{"formula": "hexagonal BaPd3Sn2", "sg": "P6/mmm, no. 191", "xc": "r²SCAN", "states at the Fermi level [per eV per atom]": 0.64}
{"formula": "half-Heusler LiCdSb", "xc": "r²SCAN+rVV10", "nearest neighbours (Cd–Sb) [Å]": 2.88, "nearest neighbours (Li–Sb) [Å]": 2.88}
{"formula": "Ge1−xSnx (x = 0.0625)/GaAs on a (110) GaAs substrate", "xc": "HSE06 with spin–orbit coupling", "hole barrier from the first layer into the second [eV]": 0.726, "computed first layer's gap [eV]": 0.483, "computed second layer's gap [eV]": 1.304}
{"formula": "monoclinic Ca9Te2Se", "sg": "C2/m, no. 12", "xc": "r²SCAN", "remark": "without LO-TO splitting", "highest zone-center phonon [cm-1]": 195}
{"formula": "monoclinic Zr2Te3", "sg": "C2/m, no. 12", "xc": "r²SCAN", "magnetic moment [μB/atom]": 0.00}
{"formula": "La(BF4)3", "sg": "P63/m", "xc": "r²SCAN", "formation energy [eV/atom]": -3.43}
{"formula": "monoclinic C6H4BrNO", "sg": "P2_1/c, no. 14", "xc": "r²SCAN+rVV10", "bulk over shear modulus": 2.35, "longitudinal sound speed [km/s]": 3.11, "transverse sound speed [km/s]": 1.62, "mean sound speed [km/s]": 1.81, "Debye temperature [K]": 239, "minimum lattice thermal conductivity [W/(m K)]": 0.69}
{"formula": "orthorhombic RhSe", "sg": "Cmcm, no. 63", "xc": "r²SCAN+rVV10", "mean interband ε2 from 800 to 2500 nm": 19}